DFT results

Calculations on FrRbAg2Te2 (P-3m1) with r²SCANh yield a cell volume (Z = 1) of 220.0 Å³.
Calculations on V3Zn2N (P4132) with DFT-r2SCAN yield a conventional cell volume of 277.2 Å³ and a number of formula units Z of 4.
Calculations on Ag7In6 (R-3m) with DFT-r2SCAN yield a cell volume (hexagonal axes) of 806.1 Å³, a number of formula units Z of 3 and a volume per atom of 20.67 Å³.
With DFT-PBEsol, we obtain for Ca2Rh3Cd (R-3m) a cell volume (hexagonal axes) of 333.1 Å³ and a number of atoms in the cell of 18.
Calculations on Zr2SiN (R-3m) with DFT-PBEsol yield a unit cell volume (hexagonal axes, Z = 3) of 183.5 Å³.
Calculations on Sn3GeSe4 (P4/mmm) with MACE-MPA-0 (machine-learned potential) yield a unit cell volume of 211.2 Å³ and a number of formula units Z of 1.
With PET-OMat-S (machine-learned potential), we obtain for ScInN2 (R-3m) a conventional cell volume (hexagonal axes) of 147.4 Å³ and a number of formula units Z of 3.
Calculations on dolerophanite (Cu2O(SO4)) with LAK yield a unit cell volume of 390.1 Å³ and a number of atoms in the cell of 32.